Simulation summary

We ran r2SCAN with HSE06 band edges on Mg_Al in CaAl2O4 (monocalcium aluminate) [P21/m] (site 2e, (x, y, z) = (0.35, 0.25, 0.87), μ limit with the lowest defect E_form) (remark: further charges may be stable) and found that its formation energy (charge 0, Fermi level at VBM) is 1.48 eV and its formation energy (charge -1, Fermi level at VBM) is 2.98 eV.